Simulation summary

LiNbWO6 in P-421m | r2SCAN meta-GGA | E above hull 4 meV per atom | cohesive energy 6.25 eV atom⁻¹ | theoretical density 6.20 g/cm^3 | formation energy per atom including spin-orbit coupling -2.577 eV atom⁻¹
tetragonal Sc2HfCo3 in P4/mmm | r2SCAN meta-GGA | K0 118 GPa
ZnCoGeO4 in Cmcm | r²SCAN+U | mean Zn Bader volume 10.3 Å³ | mean Co Bader volume 9.2 Å³ | mean Ge Bader volume 7.7 Å³ | mean O Bader volume 12.5 Å³
orthorhombic Rb2LiAuH4 in Fddd | r2SCAN meta-GGA | a-axis hole effective mass 1.2 m₀ | effective hole mass along the crystallographic c axis 3.0 m₀ | hole effective mass along b 9.3 m₀
monoclinic CuMg8Ni15O24 in Cm | HSE06 hybrid DFT | theoretical energy band gap 3.02 eV
rhombohedral Ca8LaPt6 in R-3 | r2SCAN meta-GGA | σ_abs/V for a small spherical nanoparticle in water at λ = 400–700 nm 23 μm²/μm³ | σ_abs/V for a small spherical nanoparticle in water at λ = 700–1350 nm 7.5 μm²/μm³
hexagonal DyAlCO in P63mc | r2SCAN meta-GGA | volume per atom 13.4 A^3/atom
orthorhombic Rb2NaAlAs2 in Ibam | r²SCAN+rVV10 | magnitude of CQ(Na) 2.94 MHz | highest Na NQR frequency 1.54 MHz | main component Vzz of the EFG tensor at Al -0.049 ×10²¹ V/m² | Al-site field-gradient asymmetry parameter 0.75 | magnitude of CQ(Al) 0.173 MHz | highest Al NQR frequency 0.048 MHz
trigonal Sc3N2 in P-3m1 | rev-vdW-DF2 | theoretical density 3.87 g/cm^3 | E_hull (compound itself excluded from the hull) 5 meV per atom | D(EF) 0.32 per eV per atom
beta-Sn3N4 | DFT-LDA (remark: doubtful: it includes the strain energy of another functional's geometry) | formation energy per atom 0.04 eV atom⁻¹
rhombohedral SrB2PbS6 in R-3 | LAK (remark: doubtful) | hole effective mass (harmonic mean over directions) 0.956 m₀
tetragonal Ca4MgAg in P4/mmm, Au-for-Ag substitution, 1 in 4 | GGA-PBEsol | ΔE_sub -1.00 eV
monoclinic MnPtSbO6 in Pc | r²SCAN+U | electron density-of-states effective mass 1.5 m₀ | effective density of states in the conduction band at 300 K 4.4e+19 cm^-3 | energy separation to the next conduction band of the same spin 0.33 eV | energy distance to the bottom of the conduction band of opposite spin 0.73 eV | hole effective mass mh* 3.1 m₀ | hole DOS mass mdh 6.8 m₀
IrO3 in R-3c, (10-11) surface, ending in half a plane of O over O and Ir | r2SCAN meta-GGA | E_vac − EF 6.79 eV
orthorhombic ordered Rb0.5Li0.5GdS2 in Cmcm | r²SCAN shifted to the HSE06 gap | long-wavelength refractive index 2.24 | clamped-ion dielectric permittivity ε(∞) 5.01 | refractive index n (λ = 589 nm) 2.36 | long-wavelength refractive-index anisotropy 0.051 | 589 nm birefringence 0.068 | Abbe's number 13
triclinic Rb2Ga2O(PO4)2 in P-1 | r2SCAN meta-GGA | m* of holes at 10° from the a-axis 5.9 m₀ | hole effective mass mh* at 11° from the b* axis 11 m₀ | effective hole mass along a direction tilted 14° from the c axis 16 m₀
Zr3Te2 in I4/mmm | r²SCAN+rVV10 | Re εr at 633 nm wavelength 9.9 | imaginary part of the dielectric function at 633 nm 8.8
cubic GdB6 in Pm-3m | r2SCAN meta-GGA | interband imaginary permittivity ε″ at 3 eV 4.5 | interband imaginary permittivity ε″ at 5 eV 8.2
triclinic SrPb2O2BrCl in P-1 | rev-vdW-DF2 | theoretical energy band gap 2.40 eV
tetragonal CsSn4O8 in I4/m | r2SCAN meta-GGA | Re εr at 633 nm wavelength 1.6 | imaginary part of the dielectric function at 633 nm 0.24
monoclinic Cs2CdAsH in P21/m | GGA-PBEsol | volume per atom 33.2 A^3/atom
LaMg2Rh2 in I4/mmm | r2SCAN meta-GGA | interband imaginary permittivity ε″ at 0.5 eV 47 | interband imaginary permittivity ε″ at 0.75 eV 28 | interband imaginary permittivity ε″ at 1 eV 28 | interband imaginary permittivity ε″ at 1.25 eV 29 | interband imaginary permittivity ε″ at 1.5 eV 27 | interband imaginary permittivity ε″ at 2 eV 21
zinc-blende GaN in F-43m, Mg-for-Ga substitution | r²SCAN with HSE06 band edges (remark: further charges may be stable) | ε(0/1-) − Ev 0.41 eV | Ec − ε(0/1-) 2.60 eV [measured: GaN (P63mc): defect level above the valence band 150 meV (for Mg, acceptor, approximate value), defect level below the conduction band 0.355 eV (for Mg, trap from generic Mg-related defect, not the shallow acceptor)]
orthorhombic Fe3CoNi2 in Cmmm | r2SCAN meta-GGA | formation energy per atom -0.07 eV atom⁻¹